DFT results

The Sr_Hf–Ta_Hf complex in o-hafnium(IV) oxide (space group Pca21) was studied in r2SCAN (remark: the host may rearrange around Sr_Hf–Ta_Hf(+1)), where its (+1/-1) charge transition level above the VBM equals 0.22 eV.
Within r2SCAN, dimagnesium tricarbide (Mg2C3) (space group C2/m) (+3.6% uniaxial strain along [001]) is found to have a lowest q = 0 optical phonon frequency ν_opt (minus sign if imaginary) of 231.3 cm^-1.